| Crystal | Space group | System | Functional | Result | experiment |
|---|---|---|---|---|---|
| interface between ZrN and 4H-SiC (0001) | - | - | r2SCAN meta-GGA | interface energy per unit area 1.11 J/m2 | - |
| monoclinic Ag3MnCl8 | C2/m | - | r²SCAN+U+rVV10 | N(E_F) 0.39 per eV per atom | - |
| monoclinic ScPd4Sn | C2/m | - | r2SCAN meta-GGA | ω_p 4.11 eV; root-mean-square Fermi velocity 4.72 ×10⁵ m/s; ρλ 15.0 ×10⁻¹⁶ Ω m²; ω_p,min 3.75 eV; max. plasma freq. 4.53 eV; ρλ product along the best axis 12.5 ×10⁻¹⁶ Ω m² | - |
| tetragonal Ni2PdIn | P4/mmm | on the lattice of Ni2AuIn | HSE06 hybrid DFT | theoretical band gap 0.00 eV | - |
| tetragonal MgIrAl5 | P4/mmm | - | r2SCAN meta-GGA | CIE L* 87; redness (a*) -2; b* 1; chroma in the CIE L*a*b* colour space 3 | - |
| Na3TaF8 | C2/c | - | r2SCAN meta-GGA | phonon cutoff frequency 614 cm^-1; highest long-wavelength LO phonon frequency ω_LO 614 cm^-1; average phonon frequency 278 cm^-1; T_D derived from the average phonon frequency 534 K; widest gap in the phonon density of states 30 cm^-1; phonon zero-point energy E_ZP 51.8 meV atom⁻¹ | - |
| orthorhombic ZrNiZn2 | Cmcm | - | r2SCAN meta-GGA | reflectance (λ = 450 nm) 56 %; reflectance (λ = 550 nm) 57 %; reflectance (λ = 633 nm) 55 %; reflectance (λ = 650 nm) 56 % | - |
| hexagonal ThRh2 | P6_3/mmc | - | HSE06 + SOC | a-axis Seebeck coefficient α_a (undoped, T = 300 K) 7 uV/K; a-axis Seebeck coefficient α_a (undoped, T = 600 K) 18 uV/K; a-axis Seebeck coefficient α_a (undoped, T = 900 K) 20 uV/K; intrinsic S_cc(300 K) -17 uV/K; intrinsic S_cc(600 K) -17 uV/K; intrinsic S_cc(900 K) -10 uV/K | - |
| rhombohedral CaScAu4Al2 | R-3m | - | r2SCAN meta-GGA | ε″ (interband, 0.5 eV) 57; ε″ (interband, 0.75 eV) 50; ε″ (interband, 1 eV) 35; ε″ (interband, 1.25 eV) 24; ε″ (interband, 1.5 eV) 18; ε″ (interband, 2 eV) 11 | - |
| monoclinic Na2Mn2USe6 | C2/m | - | r²SCAN+rVV10 | number of electrons in occupied 3d states per Mn atom 5.3; manganese 3d band centre (filled states only, Fermi level at zero) -3.34 eV; number of electrons in occupied 6d states per U atom 2.6; number of electrons in occupied 5f states per U atom 2.9; uranium 5f band centre (filled states only, Fermi level at zero) -1.19 eV; number of electrons in occupied 4p states per Se atom 4.7 | - |
| tetragonal Ca2Ag2STeF2 | P4mm | - | rev-vdW-DF2 | harmonic mean of the directional hole effective masses 0.660 m0 | - |
| Ta4PtNi | P4/mcc | (101) surface, 7.8 Å film | HSE06 hybrid DFT | mean density of states in a window of roughly ±0.2 eV centred on E_F 0.642 states/eV per atom | - |
| SrMgZnSn2 | I-4m2 | - | r2SCAN meta-GGA | reflectance (λ = 450 nm) 54 %; reflectance (λ = 550 nm) 58 %; reflectance (λ = 633 nm) 52 %; reflectance (λ = 650 nm) 51 % | - |
| In3Se2S2 | C2/m | (40-1) surface | r2SCAN meta-GGA | work function Φ 4.33 eV | - |
| Cd0.125Mg0.875S/Ge0.90625Sn0.09375 on GaAs(110) | - | - | HSE06 + SOC | VBO (first layer relative to the second layer) -3.182 eV; theoretical band gap of the first layer 4.055 eV; theoretical band gap of the second layer 0.366 eV | - |
| 1T-manganese diselenide | - | +2.25% biaxial strain in the (0001) plane | MS-PBEl | mean density of states in a window of roughly ±0.2 eV centred on E_F 0.241 states/eV per atom; mean carrier speed at the Fermi energy 4.522 10⁵ m/s; spin polarisation near the Fermi level 78.71 %; highest spin magnetic moment among all atomic sites 3.362 μ_B | unstrained MnSe2 (pyrite, Pa-3): ordered moment = 5 μB (for Mn) |